Calculations on hexagonal francium osmium oxide (Fr$_2$OsO$_3$) (space group No. 194) with r²SCAN+rVV10 shifted to the HSE06 gap yield an onset of direct absorption at 1 per μm of 3.20 eV, a calculated onset above band gap of 0.01 eV, an onset of direct absorption at 10 per μm of 3.20 eV, a direct absorption at 589 nm of 0.00 per μm and an efficiency of an ideal solar cell 0.5 μm thick by direct absorption of 0.6 %.
With r²SCAN+rVV10 shifted to the HSE06 gap, we obtain for monoclinic zinc beryllium telluride (ZnBeTe$_2$) (space group No. 8) an onset of direct absorption at 1 per μm of 3.31 eV, a calculated onset above band gap of 0.57 eV, an onset of direct absorption at 10 per μm of 3.73 eV, a direct absorption at 589 nm of 0.00 per μm and an efficiency of an ideal solar cell 0.5 μm thick by direct absorption of 2.2 %.
With r²SCAN shifted to the HSE06 gap, we obtain for monoclinic K$_3$Sn(HF$_2$)F$_6$ (space group No. 15) an onset of direct absorption at 1 per μm of 8.24 eV, a calculated onset above band gap of 0.43 eV, an onset of direct absorption at 10 per μm of 8.80 eV, a direct absorption at 589 nm of 0.00 per μm and an efficiency of an ideal solar cell 0.5 μm thick by direct absorption of 0.0 %.
Calculations on orthorhombic calcium titanium oxide (CaTi$_2$O$_5$) (space group No. 55) with r²SCAN shifted to the HSE06 gap yield an onset of direct absorption at 1 per μm of 4.39 eV, a calculated onset above band gap of 0.10 eV, an onset of direct absorption at 10 per μm of 4.88 eV, a direct absorption at 589 nm of 0.00 per μm and an efficiency of an ideal solar cell 0.5 μm thick by direct absorption of 0.0 %.
With r²SCAN+U shifted to the HSE06 gap, we obtain for monoclinic titanium molybdenum fluoride (TiMoF$_6$) (space group No. 12) an onset of direct absorption at 1 per μm of 4.78 eV, a calculated onset above band gap of 1.71 eV, an onset of direct absorption at 10 per μm of 4.82 eV, a direct absorption at 589 nm of 0.00 per μm and an efficiency of an ideal solar cell 0.5 μm thick by direct absorption of 0.3 %.
With r²SCAN+rVV10 shifted to the HSE06 gap, we obtain for rhombohedral rubidium sodium iodide (Rb$_4$NaI$_5$) (space group No. 166) an onset of direct absorption at 1 per μm of 4.81 eV, a calculated onset above band gap of 0.04 eV, an onset of direct absorption at 10 per μm of 5.69 eV, a direct absorption at 589 nm of 0.00 per μm and an efficiency of an ideal solar cell 0.5 μm thick by direct absorption of 0.0 %.
Calculations on orthorhombic potassium sodium rhenium hydride (KNaReH$_9$) (space group No. 62) with r²SCAN shifted to the HSE06 gap yield an onset of direct absorption at 1 per μm of 6.76 eV, a calculated onset above band gap of 0.08 eV, an onset of direct absorption at 10 per μm of 6.85 eV, a direct absorption at 589 nm of 0.00 per μm and an efficiency of an ideal solar cell 0.5 μm thick by direct absorption of 0.0 %.
Calculations on rhombohedral cesium uranium fluoride (CsUF$_6$) (space group No. 148) with r²SCAN+U shifted to the HSE06 gap yield an onset of direct absorption at 1 per μm of 6.65 eV, a calculated onset above band gap of 2.32 eV, an onset of direct absorption at 10 per μm of 7.04 eV, a direct absorption at 589 nm of 0.00 per μm and an efficiency of an ideal solar cell 0.5 μm thick by direct absorption of 0.0 %.
Calculations on monoclinic C$_3$H$_4$N$_2$O$_2$ (space group No. 15) with r²SCAN+rVV10 shifted to the HSE06 gap yield an onset of direct absorption at 1 per μm of 5.78 eV, a calculated onset above band gap of 0.22 eV, an onset of direct absorption at 10 per μm of 6.06 eV, a direct absorption at 589 nm of 0.00 per μm and an efficiency of an ideal solar cell 0.5 μm thick by direct absorption of 0.0 %.
With r²SCAN+U+rVV10 shifted to the HSE06 gap, we obtain for monoclinic rubidium potassium manganese bromide (RbKMn$_2$Br$_6$) (space group No. 15) an onset of direct absorption at 1 per μm of 4.93 eV, a calculated onset above band gap of 0.05 eV, an onset of direct absorption at 10 per μm of 5.30 eV, a direct absorption at 589 nm of 0.00 per μm and an efficiency of an ideal solar cell 0.5 μm thick by direct absorption of 0.0 %.
With r²SCAN+rVV10 shifted to the HSE06 gap, we obtain for monoclinic C$_5$H$_{11}$N (space group No. 14) an onset of direct absorption at 1 per μm of 5.85 eV, a calculated onset above band gap of 0.14 eV, an onset of direct absorption at 10 per μm of 6.64 eV, a direct absorption at 589 nm of 0.00 per μm and an efficiency of an ideal solar cell 0.5 μm thick by direct absorption of 0.0 %.
Calculations on K3Tm(PO4)2 (space group P21/m) with r²SCAN shifted to the HSE06 gap (remark: 4f levels left out) yield an onset of direct absorption at 1 per μm of 7.70 eV, a calculated onset above band gap of 0.61 eV, an onset of direct absorption at 10 per μm of 8.14 eV, a direct absorption at 589 nm of 0.00 per μm and an efficiency of an ideal solar cell 0.5 μm thick by direct absorption of 0.0 %.
Calculations on tetragonal lithium barium chloride (Li$_2$BaCl$_4$) (space group No. 122) with r²SCAN+rVV10 shifted to the HSE06 gap yield an onset of direct absorption at 1 per μm of 7.02 eV, a calculated onset above band gap of 0.09 eV, an onset of direct absorption at 10 per μm of 7.58 eV, a direct absorption at 589 nm of 0.00 per μm and an efficiency of an ideal solar cell 0.5 μm thick by direct absorption of 0.0 %.
With r²SCAN shifted to the HSE06 gap, we obtain for tetragonal sodium lithium chloride (NaLi$_2$Cl$_3$) (space group No. 139) an onset of direct absorption at 1 per μm of 7.17 eV, a calculated onset above band gap of 0.02 eV, an onset of direct absorption at 10 per μm of 7.74 eV, a direct absorption at 589 nm of 0.00 per μm and an efficiency of an ideal solar cell 0.5 μm thick by direct absorption of 0.0 %.
Calculations on CaMgGeO$_4$ olivine with r²SCAN shifted to the HSE06 gap yield an onset of direct absorption at 1 per μm of 5.63 eV, a calculated onset above band gap of 0.07 eV, an onset of direct absorption at 10 per μm of 6.24 eV, a direct absorption at 589 nm of 0.00 per μm and an efficiency of an ideal solar cell 0.5 μm thick by direct absorption of 0.0 %.
With r²SCAN shifted to the HSE06 gap, we obtain for triclinic BaO$_6$H$_4$ (space group No. 1) an onset of direct absorption at 1 per μm of 5.40 eV, a calculated onset above band gap of 0.24 eV, an onset of direct absorption at 10 per μm of 7.74 eV, a direct absorption at 589 nm of 0.00 per μm and an efficiency of an ideal solar cell 0.5 μm thick by direct absorption of 0.0 %.